With PET-OMat-S (machine-learned potential), we obtain for Zr₂AuP [Amm2, orthorhombic] a Hill shear modulus of 52.09 GPa, a polycrystalline Young's modulus (Hill) of 138.9 GPa, a Poisson's ratio (Hill) of 0.334, a longitudinal sound speed in the polycrystalline material of 4.821 km s⁻¹, a polycrystalline transverse sound velocity of 2.408 km s⁻¹ and a Θ_D (elastic) of 301.6 K.
With PET-OMat-S (machine-learned potential), we obtain for MnNi₆Cd [P-6m2, hexagonal] a Hill shear modulus of 59.39 GPa, a polycrystalline Young's modulus (Hill) of 158.0 GPa, a c11 of 232.2 GPa, a c12 of 124.0 GPa, a c13 of 101.1 GPa and a c33 of 280.1 GPa.
With MACE-MPA-0 (machine-learned potential), we obtain for Hf2TaNbC4 [Pmm2] a Hill shear modulus of 212.1 GPa, a polycrystalline Young's modulus (Hill) of 520.0 GPa, a Poisson's ratio (Hill) of 0.226, a longitudinal sound speed in the polycrystalline material of 7.101 km s⁻¹, a polycrystalline transverse sound velocity of 4.224 km s⁻¹ and a Θ_D (elastic) of 610.6 K.
With MACE-MPA-0 (machine-learned potential), we obtain for Hf₂Rh₆C [Fm-3m, cubic] a Hill shear modulus of 107.3 GPa, a polycrystalline Young's modulus (Hill) of 279.6 GPa, a c11 of 356.7 GPa, a c12 of 177.5 GPa, a c44 of 121.0 GPa and a Poisson's ratio (Hill) of 0.303.
Calculations on SrMg₅Se₅S [Cm, monoclinic] with PET-OMAD-S (machine-learned potential) yield a Hill shear modulus of 37.79 GPa, a polycrystalline Young's modulus (Hill) of 93.96 GPa, a maximum phonon frequency at Γ (simulation cell) of 310.4 cm^-1, a formation energy referenced to the C2/m phases of SrMg₅Se₆ and SrMg₅S₆ of 5.530 meV per atom, a Poisson's ratio (Hill) of 0.243 and a longitudinal sound speed in the polycrystalline material of 5.186 km s⁻¹.
Calculations on Nb2V3Mo [R-3m] with SevenNet-0 (machine-learned potential) yield a Hill shear modulus of 37.92 GPa, a polycrystalline Young's modulus (Hill) of 106.9 GPa, a c11 of 243.8 GPa, a c12 of 164.2 GPa, a c13 of 172.7 GPa and a c33 of 260.8 GPa.
Calculations on K2Fe2AlGaH12 [C2] with SevenNet-l3i5+D3(BJ) (machine-learned potential) (remark: doubtful: it relaxed to a cell whose proportions differ from the given one's by over 8%) yield a Hill shear modulus of 16.99 GPa, a polycrystalline Young's modulus (Hill) of 44.55 GPa, a maximum phonon frequency at Γ (simulation cell) of 1661 cm^-1, a Poisson's ratio (Hill) of 0.311, a longitudinal sound speed in the polycrystalline material of 4.789 km s⁻¹ and a polycrystalline transverse sound velocity of 2.509 km s⁻¹.
With PET-OMat-S (machine-learned potential), we obtain for VFePt₂ [P4/mmm, tetragonal] a Hill shear modulus of 106.0 GPa, a polycrystalline Young's modulus (Hill) of 250.6 GPa, a c11 of 212.9 GPa, a c12 of 89.00 GPa, a c13 of 78.90 GPa and a c33 of 266.0 GPa.
With MACE-MPA-0 (machine-learned potential), we obtain for NaZn₂AlS₄ [I-42m, tetragonal] a Hill shear modulus of 20.28 GPa, a polycrystalline Young's modulus (Hill) of 54.41 GPa, a c11 of 81.26 GPa, a c12 of 47.71 GPa, a c13 of 50.00 GPa and a c33 of 62.02 GPa.
Calculations on CuPtAl₂ [Cmmm, orthorhombic] with MACE-MPA-0 (machine-learned potential) yield a Hill shear modulus of 52.52 GPa, a polycrystalline Young's modulus (Hill) of 143.1 GPa, a Poisson's ratio (Hill) of 0.362, a longitudinal sound speed in the polycrystalline material of 5.103 km s⁻¹, a polycrystalline transverse sound velocity of 2.373 km s⁻¹ and a Θ_D (elastic) of 330.8 K.
Calculations on ordered Ba₂SrAl₀.₅Ga₀.₅O [I4/mmm, tetragonal] with SevenNet-l3i5 (machine-learned potential) yield a Hill shear modulus of 15.61 GPa, a polycrystalline Young's modulus (Hill) of 39.80 GPa, a maximum phonon frequency at Γ (simulation cell) of 242.1 cm^-1, a Poisson's ratio (Hill) of 0.275, a longitudinal sound speed in the polycrystalline material of 3.360 km s⁻¹ and a polycrystalline transverse sound velocity of 1.873 km s⁻¹.
With SG4, we obtain for ZnIn₂PbAs₄ [I-42m, tetragonal] a Hill shear modulus of 24.78 GPa, a polycrystalline Young's modulus (Hill) of 64.73 GPa, a c11 of 76.06 GPa, a c12 of 45.33 GPa, a c13 of 44.87 GPa and a c33 of 78.82 GPa.
With PET-MAD-S 1.6 (machine-learned potential), we obtain for Cd3BeSe4 [R3m] a Hill shear modulus of 17.30 GPa, a polycrystalline Young's modulus (Hill) of 46.72 GPa, a c11 of 71.00 GPa, a c12 of 39.66 GPa, a c13 of 36.52 GPa and a c33 of 106.1 GPa.
Calculations on BaOsF₆ [R-3m, rhombohedral] with SevenNet-0 (machine-learned potential) yield a Hill shear modulus of 9.02 GPa, a polycrystalline Young's modulus (Hill) of 25.47 GPa, a c11 of 60.62 GPa, a c12 of 52.89 GPa, a c13 of 31.40 GPa and a c33 of 80.39 GPa.
With Stillinger-Weber (force field), we obtain for Cd2Zn5S7 [R3m] a Hill shear modulus of 32.90 GPa, a polycrystalline Young's modulus (Hill) of 87.00 GPa, a c11 of 132.9 GPa, a c12 of 56.71 GPa, a c13 of 56.14 GPa and a c33 of 130.5 GPa.
With PET-OMat-S (machine-learned potential), we obtain for Cd₂WVN₄ [P-6m2, hexagonal] a Hill shear modulus of 31.93 GPa, a polycrystalline Young's modulus (Hill) of 90.81 GPa, a c11 of 351.6 GPa, a c12 of 193.1 GPa, a c13 of 101.8 GPa and a c33 of 288.8 GPa.
Calculations on SnPbScI₇ [Cm, monoclinic] with GGA-PBEsol yield a Hill shear modulus of 8.56 GPa, a polycrystalline Young's modulus (Hill) of 21.00 GPa, a Poisson's ratio (Hill) of 0.226, a longitudinal sound speed in the polycrystalline material of 2.095 km s⁻¹ and a polycrystalline transverse sound velocity of 1.246 km s⁻¹.
With MACE-MPA-0+D3(BJ) (machine-learned potential), we obtain for Na₂UO₃ [C2/m, monoclinic] a Hill shear modulus of 45.59 GPa, a polycrystalline Young's modulus (Hill) of 113.5 GPa, a Poisson's ratio (Hill) of 0.245, a longitudinal sound speed in the polycrystalline material of 4.515 km s⁻¹, a polycrystalline transverse sound velocity of 2.623 km s⁻¹ and a Θ_D (elastic) of 360.7 K.
Calculations on ordered RbSbS₀.₅Te₀.₅Se [P1, triclinic] with PET-OMAD-S (machine-learned potential) yield a Hill shear modulus of 5.97 GPa, a polycrystalline Young's modulus (Hill) of 15.56 GPa, a maximum phonon frequency at Γ (simulation cell) of 315.3 cm^-1, a Poisson's ratio (Hill) of 0.303, a longitudinal sound speed in the polycrystalline material of 2.244 km s⁻¹ and a polycrystalline transverse sound velocity of 1.193 km s⁻¹.
Calculations on ordered Ca₂NCl₀.₅I₀.₅ [R-3m, rhombohedral] with PET-OMat-S+D3(BJ) (machine-learned potential) yield a Hill shear modulus of 40.45 GPa, a polycrystalline Young's modulus (Hill) of 98.48 GPa, a c11 of 126.4 GPa, a c12 of 33.19 GPa, a c13 of 25.86 GPa and a c33 of 103.6 GPa.
With PET-OMat-S (machine-learned potential), we obtain for MgV2Se4 [C2/m] a Hill shear modulus of 35.40 GPa, a polycrystalline Young's modulus (Hill) of 86.56 GPa, a Poisson's ratio (Hill) of 0.223, a longitudinal sound speed in the polycrystalline material of 4.301 km s⁻¹, a polycrystalline transverse sound velocity of 2.569 km s⁻¹ and a Θ_D (elastic) of 314.2 K.
With PET-OMAD-S (machine-learned potential), we obtain for PtCd15 [P-6m2] a Hill shear modulus of 14.84 GPa, a polycrystalline Young's modulus (Hill) of 41.55 GPa, a c11 of 84.96 GPa, a c12 of 55.61 GPa, a c13 of 64.26 GPa and a c33 of 84.60 GPa.
Calculations on LaPd₅Sn₂ [I4/mmm, tetragonal] with PET-OMAD-S (machine-learned potential) yield a Hill shear modulus of 23.49 GPa, a polycrystalline Young's modulus (Hill) of 66.25 GPa, a maximum phonon frequency at Γ (simulation cell) of 179.2 cm^-1, a Poisson's ratio (Hill) of 0.410, a longitudinal sound speed in the polycrystalline material of 3.843 km s⁻¹ and a polycrystalline transverse sound velocity of 1.500 km s⁻¹.
With vdW-DF2, we obtain for NaSrCdBi [F-43m] a Hill shear modulus of 8.97 GPa, a polycrystalline Young's modulus (Hill) of 23.76 GPa, a c11 of 44.28 GPa, a c12 of 11.71 GPa, a c44 of 5.88 GPa and a Poisson's ratio (Hill) of 0.325.
With GGA-PBEsol, we obtain for MgTlO₆I [P312, trigonal] a Hill shear modulus of 50.47 GPa, a polycrystalline Young's modulus (Hill) of 133.1 GPa, a c11 of 222.6 GPa, a c12 of 99.19 GPa, a c13 of 76.95 GPa and a c33 of 165.6 GPa.
With MACE-MPA-0 (machine-learned potential), we obtain for Mg₂CdHg₃O₆ [C2/m, monoclinic] a Hill shear modulus of 24.94 GPa, a polycrystalline Young's modulus (Hill) of 68.25 GPa, a Poisson's ratio (Hill) of 0.369, a longitudinal sound speed in the polycrystalline material of 3.892 km s⁻¹, a polycrystalline transverse sound velocity of 1.776 km s⁻¹ and a Θ_D (elastic) of 241.5 K.
Calculations on BaIrPtGa₂ [P4/nmm, tetragonal] with PET-OMat-S (machine-learned potential) yield a Hill shear modulus of 31.64 GPa, a polycrystalline Young's modulus (Hill) of 83.63 GPa, a c11 of 130.9 GPa, a c12 of 59.36 GPa, a c13 of 57.96 GPa and a c33 of 98.27 GPa.
With PET-OMat-S (machine-learned potential), we obtain for Co₂PdPtNi₈ [C2/m, monoclinic] a Hill shear modulus of 90.76 GPa, a polycrystalline Young's modulus (Hill) of 233.9 GPa, a maximum phonon frequency at Γ (simulation cell) of 277.8 cm^-1, a formation energy referenced to the Cmmm phases of CoPdNi₄ and CoPtNi₄ of -2.048 meV per atom, a Poisson's ratio (Hill) of 0.289 and a longitudinal sound speed in the polycrystalline material of 5.380 km s⁻¹.
Calculations on MoRh₄ [I4/m, tetragonal] with SevenNet-l3i5 (machine-learned potential) yield a Hill shear modulus of 82.38 GPa, a polycrystalline Young's modulus (Hill) of 223.1 GPa, a c11 of 348.9 GPa, a c12 of 189.5 GPa, a c13 of 226.9 GPa and a c33 of 310.6 GPa.
Calculations on Cd4La3CePd8 [R-3m] with PET-OMat-S (machine-learned potential) yield a Hill shear modulus of 25.21 GPa, a polycrystalline Young's modulus (Hill) of 67.14 GPa, a c11 of 115.9 GPa, a c12 of 61.68 GPa, a c13 of 44.82 GPa and a c33 of 80.81 GPa.
Calculations on Pd4GeSi [P4/mmm] with HSE06 yield a Hill shear modulus of 41.04 GPa, a polycrystalline Young's modulus (Hill) of 113.5 GPa, a c11 of 204.1 GPa, a c12 of 178.0 GPa, a c13 of 116.1 GPa and a c33 of 225.8 GPa.
Calculations on PtCo₃ [Imm2, orthorhombic] with PET-OMat-S (machine-learned potential) yield a Hill shear modulus of 94.86 GPa, a polycrystalline Young's modulus (Hill) of 240.0 GPa, a Poisson's ratio (Hill) of 0.265, a longitudinal sound speed in the polycrystalline material of 4.849 km s⁻¹, a polycrystalline transverse sound velocity of 2.742 km s⁻¹ and a Θ_D (elastic) of 394.0 K.